Calculations on I4/mmm In(101)/R-3m Bi2Se3(0001) with r2SCAN+rVV10 yield a shortest distance across the interface of 3.01 Å and an interface dipole (ID) of -0.75 eV.
With r2SCAN + spin-orbit coupling, we obtain for Rb2TeBr2Cl4 [I4/m] a valence-band spin splitting Δ_v of 0.00 meV, a VB spin-splitting coefficient α of 0.00 eV Å, a conduction-band spin splitting of 0.00 meV and a conduction band spin splitting parameter α_c of 0.00 eV Å.
Calculations on monoclinic InCd2RbCl6 [C2/c, monoclinic] with r2SCAN+rVV10 yield a Rb 4p orbital occupancy per atom of 6.0, an occupied Rb 4p band center relative to the valence band maximum of -9.77 eV, a Cd 4d orbital occupancy per atom of 10, an occupied Cd 4d band center relative to the valence band maximum of -7.91 eV, an In 5s orbital occupancy per atom of 1.9 and an occupied In 5s band center relative to the valence band maximum of -1.94 eV.
With r2SCAN, we obtain for trigonal Rh9La3B2As [P-3m1, trigonal] a stiffness matrix element C11 of 198 GPa, a stiffness matrix element C12 of 140 GPa, a stiffness matrix element C13 of 151 GPa, a stiffness matrix element C33 of 183 GPa, a stiffness matrix element C44 of 66.1 GPa and a stiffness matrix element C14 of -41.1 GPa.
Calculations on Cu3Sn(PO4)4 [Pm] with r2SCAN yield a V_zz at the Sn nucleus of 12.9 ×10²¹ V/m² and an electric field gradient asymmetry η at the tin nucleus of 0.04.
Calculations on the (0001) facet of trigonal Hf6CN2 [P-31m, trigonal] (terminated by 3 Hf over CN2) with r2SCAN yield a work function of 4.72 eV.
Calculations on tetragonal VSiW [I4mm, tetragonal] with HSE06 (remark: doubtful: differences from other cells or methods may come from unequal k-meshes, smearings or other settings) yield a min. optical phonon freq. at Γ (imag. as negative) of 154.1 cm^-1.
With r2SCAN+rVV10, we obtain for P2_1/m ZrTe3(001)/Fm-3m Cu(100) a work of separation per unit area of 1.29 J m-2, a shortest distance across the interface of 2.56 Å and a CPD of 0.31 eV.
With PET-OMat-S (machine-learned potential), we obtain for hexagonal KSe [P6_3/mmc, hexagonal] (on the lattice of KTe) a min. optical phonon freq. at Γ (imag. as negative) of 23.50 cm^-1.
With r2SCAN, we obtain for tetragonal AgCoLa2C [P4/mmm, tetragonal] a CIE L* of 78, a CIELAB a* of -3, a b* value of 7 and a C* value in CIELAB color space of 8.
With r2SCAN, we obtain for monoclinic RhY2Ge2 [C2/m, monoclinic] a Ge 4p orbital occupancy per atom of 3.0 and a germanium 4p band centre (filled states only, Fermi level at zero) of -2.89 eV.
Calculations on γ-PdCl2 [P2_1/c, monoclinic] (at 600 K) with r2SCAN+rVV10 yield a frequency below which phonons contribute 50% of κ_L of 59 cm^-1 and a frequency below which phonons contribute 90% of κ_L of 150 cm^-1.